First-principles data

| formula | symmetry | case | functional | result |
|---|---|---|---|---|
| ordered Cs$_{0.6}$Na$_{0.4}$I | Immm, #71 | - | r2SCAN shifted to the HSE06 gap with spin–orbit coupling | refractive index along the a axis at 589 nm 1.84; real part of the refractive index for E ∥ b at 589 nm 1.85; n$_c$(589 nm) 1.85 |
| BaCu$_2$Si | Cmcm, #63 | - | DFT-r2SCAN | Ba 5d partial density of states at the Fermi level per eV per Ba atom 0.80; Cu 3d partial density of states at the Fermi level per eV per Cu atom 0.10; Si 3p partial density of states at the Fermi level per eV per Si atom 0.41 |
| AgAlGeTe$_4$ | I$\bar{4}$, #82 | - | DFT-HSE06 | computed smallest valence-to-conduction band separation at the same k-point 1.75 eV; computed E$_{gap}$ with SO coupling 0.85 eV; computed smallest same-k valence-to-conduction gap with SOC 1.46 eV |
| GaTiI$_4$ | C2/m, #12 | - | r2SCAN+U+rVV10 | maximum spin moment within an atomic sphere 1.05 μ_B |
| La$_2$Ir$_3$AgGa$_4$ | P$\bar{4}$m2, #115 | - | DFT-r2SCAN | absorption cross section per unit volume of a small sphere in water from 400 to 700 nm 18 μm²/μm³; absorption cross section per unit volume of a small sphere in water from 700 to 1350 nm 5.8 μm²/μm³ |
| BaLaSe2 | P63/mmc | - | r2SCAN+rVV10 | absorption cross section per unit volume of a small sphere in water from 400 to 700 nm 8.1 μm²/μm³; absorption cross section per unit volume of a small sphere in water from 700 to 1350 nm 25 μm²/μm³ |
| Mg2Ni3PdAl2 | I4mm | - | DFT-HSE06 | density of electronic states g(E) within roughly 0.4 eV on either side of the Fermi level 0.354 states/eV per atom; largest normal-mode wavenumber at the simulation cell's Brillouin-zone center 353.0 cm-1; formation energy referenced to the P4/mmm phases of MgNi$_2$Al and MgPd$_2$Al 11.13 meV/atom |
| ordered Hf$_{0.75}$Ti$_{0.25}$O$_2$ | C2/m, #12 | -0.8% biaxial strain in the (001) plane | DFT-PBEsol | strain-induced change in total energy 1.465 meV/atom; mean in-plane stress σ$_∥$ (positive = tensile) -2.459 GPa |
| MgLa$_2$MoO$_6$ | C2/m, #12 | - | DFT-PBEsol | density of electronic states g(E) within roughly 0.4 eV on either side of the Fermi level 0.337 states/eV per atom; degree of spin polarisation around E$_F$ 93.56 %; largest local spin magnetic moment μ$_{spin}$ 1.093 μ_B |
| C$_5$H$_8$BrIN$_2$OS | P$\bar{1}$, #2 | - | r2SCAN+rVV10 | avg. Bader vol. (Br) 39.5 Å^3 |
| A-type La$_2$O$_3$ | - | Zr on the La site ($\mathrm{Zr_{La}}$) | PBE0 | (1+/1-) defect level above the top of the valence band 5.18 eV |
| K$_3$FeO$_2$ | P4$_1$2$_1$2, #92 | - | DFT-r2SCAN | maximum phonon frequency 745 cm-1; highest zone-center longitudinal optical phonon frequency 743 cm-1; DOS-weighted average phonon frequency ω$_{av}$ 194 cm-1; T$_D$ derived from the average phonon frequency 371 K; largest phonon DOS gap 432 cm-1; zero-point energy (ZPE) 36.0 meV/atom |
| Mg$_3$Pd$_2$Au$_4$Zn$_3$ | Imm2, #44 | - | DFT-PBEsol | mean interatomic distance between gold and its 12 nearest neighbouring atoms 2.870 Å |
| Ba$_3$Tm$_4$O$_9$ | R32, #155 | - | DFT-r2SCAN | mean Bader charge on barium atoms 1.53 e; mean Bader charge on thulium atoms 2.12 e; mean Bader charge on oxygen atoms -1.45 e |
| UW3O11 | Pmma | - | r2SCAN+U | spin polarisation of the current 58 % |
| CsSrTaSe$_4$ | P2$_1$/m, #11 | - | r2SCAN+rVV10 | E$_{hull}$ 13 meV/atom; atomisation energy per atom 4.63 eV per atom; ρ 5.00 g/cm3; formation energy with SOC -1.510 eV per atom |